amorphous SrTiO3, interstitial C, mean over sites | DFT-HSE06 (remark: this method failed its lab check; a learned potential made the glass) | effective correlation energy U_eff at q = +1 -0.33 eV | effective correlation energy U_eff at q = 0 0.36 eV | effective correlation energy U_eff at q = -1 0.08 eV
a-Al0.4286O0.4286N0.1429, Al self-interstitial (Al(i)), mean over sites | DFT-HSE06 (remark: this method failed its lab check in oxides; a learned potential made the glass) | effective correlation energy U_eff at q = +2 -0.42 eV